ordered ZnSn0.5Ge0.5N2 in I-4, No. 82, at 300 kelvin; r2SCAN; median mean free path of heat carriers: 270 nm; median vg (heat carriers): 3.7 km/s; median heat-carrier lifetime: 70 ps
K2ReBr2Cl4 in C2/m; r²SCAN+rVV10; formation energy from the elements: -1.5 eV/atom
Ba6Sr2MgCa3 in Imm2, No. 44; PET-OMAD-S (machine-learned potential); V/N: 48 Å³ per atom
NaInGeS4 in Cmcm; r²SCAN+rVV10; In NQCC (absolute value): 124 MHz; In NQR frequency ν_NQR (highest line): 20.7 MHz; Vzz(Ge): 1.64 ×10²¹ V/m²; asymmetry parameter η of the Ge EFG tensor: 0.60; Ge NQCC (absolute value): 7.76 MHz; Ge NQR frequency ν_NQR (highest line): 1.25 MHz
Cs3Er2YS6 in C2/m, No. 12; r²SCAN+rVV10; energy offset between the first and second valence bands: 0.00 eV
RbMgCrCl6 in P312; PBEsol (remark: doubtful: two programs disagree under PBEsol); electron effective mass m*: 6.82 m_e
BaGa4Ge3 in P4/mmm; r2SCAN; Ga NQCC (absolute value): 27.4 MHz; Ga NQR frequency ν_NQR (highest line): 13.9 MHz
Ca2IrIn3 in P6_3/mmc, No. 194; r2SCAN; Bader volume averaged over Ca sites: 14.9 Å³; Bader volume averaged over Ir sites: 30.4 Å³; Bader volume averaged over In sites: 26.0 Å³
TiNbW2N4 in Amm2, No. 38; r2SCAN; formation energy from the elements: -1.0 eV/atom
Fm-3m KCl(100) on Pca21 ZrO2(100); r²SCAN+rVV10 with HSE06 band edges; barrier height for holes going from KCl to ZrO2: -0.169 eV; barrier height for electrons going from ZrO2 to KCl: 0.924 eV
LuHCl in R-3m, No. 166; r²SCAN+rVV10 (remark: metallic, and in good metals electrons carry most of the heat); charge-carrier thermal conductivity LσT at 300 K calculated with r²SCAN: 7.8 W/m-K; ratio of bulk modulus to shear modulus: 1.88; vl: 3.14 km/s; shear wave velocity: 1.75 km/s; average elastic wave velocity vm: 1.95 km/s; Debye temp.: 227 K; amorphous limit of the lattice thermal conductivity: 0.56 W/m-K
Ti2Co2Pt in P4/mbm, No. 127; r2SCAN; ħω_p (intraband, unscreened): 2.90 eV; unscreened plasma energy (minimum over polarisation directions): 2.51 eV; energy of the lowest plasmon mode: 11.56 eV; fraction of incident sunlight absorbed by an opaque specimen: 41 %; visible transmittance T_vis at a film thickness of 10 nm: 17 %; spectral extent of optical hyperbolicity: 0.00 eV
YSc2ZnN in P4/mmm, No. 123; r2SCAN; formation energy from the elements: -1.0 eV/atom
SrCrCmZrO6 in R3m, No. 160; HSE06; calculated energy gap: 4.5 eV
CaLa2Mn3O9 in P-3c1, No. 165; r²SCAN+U; minimum manganese–oxygen bond distance d_min: 1.95 Å; minimum calcium–oxygen bond distance d_min: 2.38 Å; minimum lanthanum–oxygen bond distance d_min: 2.44 Å
Fe5Al3 in Cmmm, No. 65; r2SCAN; net magnetic moment μ: 1.5 μB per atom